Computed values

MnGeSe3 (space group R-3) by r2SCAN+rVV10 (remark: metallic, and in good metals electrons carry most of the heat) -> B/G ratio 2.55, compressional wave velocity 3.24 km s⁻¹, speed of sound (transverse waves) 1.64 km s⁻¹, mean sound speed 1.84 km s⁻¹, Debye temperature (ΘD) 194 K, κL,min 0.45 W/(m K)
SmAgAs2 (space group Pnma) by r2SCAN meta-GGA (remark: metallic, and in good metals electrons carry most of the heat) -> B/G ratio 1.74, compressional wave velocity 4.29 km s⁻¹, speed of sound (transverse waves) 2.44 km s⁻¹, mean sound speed 2.72 km s⁻¹, Debye temperature (ΘD) 292 K, κL,min 0.66 W/(m K)
ScPt₅Ge (space group P4/mmm) by r2SCAN meta-GGA (remark: metallic, and in good metals electrons carry most of the heat) -> B/G ratio 2.45, compressional wave velocity 4.49 km s⁻¹, speed of sound (transverse waves) 2.31 km s⁻¹, mean sound speed 2.59 km s⁻¹, Debye temperature (ΘD) 305 K, κL,min 0.79 W/(m K)
SrBiFeTiO₆ (space group R3) by r2SCAN+U -> B/G ratio 1.86, compressional wave velocity 5.61 km s⁻¹, speed of sound (transverse waves) 3.14 km s⁻¹, mean sound speed 3.50 km s⁻¹, Debye temperature (ΘD) 450 K, κL,min 1.2 W/(m K)
La₂Pd₆Sb₃ (space group P6̄2m) by r2SCAN meta-GGA (remark: metallic, and in good metals electrons carry most of the heat) -> B/G ratio 3.52, compressional wave velocity 3.91 km s⁻¹, speed of sound (transverse waves) 1.77 km s⁻¹, mean sound speed 2.00 km s⁻¹, Debye temperature (ΘD) 213 K, κL,min 0.53 W/(m K)
Bi₂Te₂S (space group P2₁/m) by r2SCAN+rVV10 -> B/G ratio 2.90, compressional wave velocity 2.66 km s⁻¹, speed of sound (transverse waves) 1.29 km s⁻¹, mean sound speed 1.45 km s⁻¹, Debye temperature (ΘD) 136 K, κL,min 0.29 W/(m K)
Ti₄TaMn (space group C2/m) by r2SCAN meta-GGA (remark: metallic, and in good metals electrons carry most of the heat) -> B/G ratio 2.31, compressional wave velocity 5.65 km s⁻¹, speed of sound (transverse waves) 2.96 km s⁻¹, mean sound speed 3.31 km s⁻¹, Debye temperature (ΘD) 393 K, κL,min 1.0 W/(m K)
C₁₂H₁₀BiI₃N₂ (space group P1̄) by r2SCAN+rVV10 -> B/G ratio 2.04, compressional wave velocity 2.98 km s⁻¹, speed of sound (transverse waves) 1.62 km s⁻¹, mean sound speed 1.81 km s⁻¹, Debye temperature (ΘD) 219 K, κL,min 0.57 W/(m K)
IrZnGa₄ (space group I4/mcm) by r2SCAN meta-GGA (remark: metallic, and in good metals electrons carry most of the heat) -> B/G ratio 4.23, compressional wave velocity 3.95 km s⁻¹, speed of sound (transverse waves) 1.67 km s⁻¹, mean sound speed 1.89 km s⁻¹, Debye temperature (ΘD) 222 K, κL,min 0.63 W/(m K)
La₃Ge₅ (space group Fdd2) by r2SCAN meta-GGA (remark: metallic, and in good metals electrons carry most of the heat) -> B/G ratio 1.71, compressional wave velocity 4.37 km s⁻¹, speed of sound (transverse waves) 2.50 km s⁻¹, mean sound speed 2.78 km s⁻¹, Debye temperature (ΘD) 283 K, κL,min 0.61 W/(m K)
Sr₃Pd₄Zn₂ (space group C2/m) by r2SCAN meta-GGA (remark: metallic, and in good metals electrons carry most of the heat) -> B/G ratio 2.48, compressional wave velocity 3.76 km s⁻¹, speed of sound (transverse waves) 1.93 km s⁻¹, mean sound speed 2.16 km s⁻¹, Debye temperature (ΘD) 226 K, κL,min 0.52 W/(m K)
silver fluorophosphate (space group C2/c) by r2SCAN meta-GGA -> B/G ratio 5.75, compressional wave velocity 3.52 km s⁻¹, speed of sound (transverse waves) 1.32 km s⁻¹, mean sound speed 1.50 km s⁻¹, Debye temperature (ΘD) 188 K, κL,min 0.61 W/(m K)
Y₂RhAl₈ (space group P4/mmm) by r2SCAN meta-GGA (remark: metallic, and in good metals electrons carry most of the heat) -> B/G ratio 1.29, compressional wave velocity 6.83 km s⁻¹, speed of sound (transverse waves) 4.21 km s⁻¹, mean sound speed 4.65 km s⁻¹, Debye temperature (ΘD) 524 K, κL,min 1.2 W/(m K)
HfNi₉Zn₂ (space group P4/mmm) by r2SCAN meta-GGA (remark: metallic, and in good metals electrons carry most of the heat) -> B/G ratio 2.31, compressional wave velocity 5.53 km s⁻¹, speed of sound (transverse waves) 2.90 km s⁻¹, mean sound speed 3.24 km s⁻¹, Debye temperature (ΘD) 427 K, κL,min 1.2 W/(m K)
orthorhombic silicon diarsenide by r2SCAN+rVV10 -> B/G ratio 1.49, compressional wave velocity 3.43 km s⁻¹, speed of sound (transverse waves) 2.04 km s⁻¹, mean sound speed 2.26 km s⁻¹, Debye temperature (ΘD) 236 K, κL,min 0.51 W/(m K)
Ag₇NiF₁₂ (space group R3̄) by r2SCAN+U (remark: metallic, and in good metals electrons carry most of the heat) -> B/G ratio 2.89, compressional wave velocity 2.79 km s⁻¹, speed of sound (transverse waves) 1.36 km s⁻¹, mean sound speed 1.52 km s⁻¹, Debye temperature (ΘD) 166 K, κL,min 0.41 W/(m K)